Computed values

| Crystal | Space group | Theory | Remark | Result |
|---|---|---|---|---|
| NaAgPdBr6 | R3 | r2SCAN+rVV10 | - | mass density 5.02 g cm⁻³; energy relative to competing phases 6 meV per atom; energy of cohesion 2.63 eV/atom |
| hexagonal KLaWH9 | P-6m2 | r2SCAN | - | mass density 4.34 g cm⁻³; energy relative to competing phases 31 meV per atom; energy of cohesion 3.10 eV/atom; DOS at E_F 0.09 per eV per atom |
| Heusler ZrAu2In | Fm-3m | LDA | - | mean density of states in a window of roughly ±0.2 eV centred on E_F 0.337 states/eV per atom |
| monoclinic In3Al2GaN6 | C2/m | r2SCAN | doubtful | electron effective mass 0.31 mₑ |